DFT results

[r2SCAN+rVV10] BaCuInSe3 in Cmcm: mean phonon frequency (Ba) = 81 cm-1, mean phonon frequency (Cu) = 110 cm-1, mean phonon frequency (In) = 102 cm-1, mean phonon frequency (Se) = 127 cm-1
[DFT (r2SCAN)] In2Nd2BaO7 in P42/mnm: mean phonon frequency (Ba) = 93 cm-1, mean phonon frequency (Nd) = 140 cm-1, mean phonon frequency (In) = 187 cm-1, mean phonon frequency (O) = 364 cm-1
[DFT (r2SCAN)] SnMgTeO6 in P-31c: mean phonon frequency (Mg) = 361 cm-1, mean phonon frequency (Sn) = 200 cm-1, mean phonon frequency (Te) = 267 cm-1, mean phonon frequency (O) = 482 cm-1
[DFT (r2SCAN)] praseodymium stannate in Fd-3m: mean phonon frequency (Pr) = 136 cm-1, mean phonon frequency (Sn) = 213 cm-1, mean phonon frequency (O) = 425 cm-1
[DFT (r2SCAN)] RhY6O12 in R-3: mean phonon frequency (Y) = 186 cm-1, mean phonon frequency (Rh) = 257 cm-1, mean phonon frequency (O) = 404 cm-1
[r2SCAN+U] MoAlIn2O6 in R3: mean phonon frequency (In) = 172 cm-1, mean phonon frequency (Al) = 387 cm-1, mean phonon frequency (Mo) = 236 cm-1, mean phonon frequency (O) = 456 cm-1
[DFT (r2SCAN)] Pt3FeO8 in P63mc: mean phonon frequency (Fe) = 216 cm-1, mean phonon frequency (Pt) = 202 cm-1, mean phonon frequency (O) = 485 cm-1
[r2SCAN+rVV10] Fe(C4H4N8)(SCN)2·2H2O in P-1: mean phonon frequency (Fe) = 326 cm-1, mean phonon frequency (C) = 842 cm-1, mean phonon frequency (O) = 454 cm-1, mean phonon frequency (N) = 730 cm-1, mean phonon frequency (H) = 1663 cm-1, mean phonon frequency (S) = 233 cm-1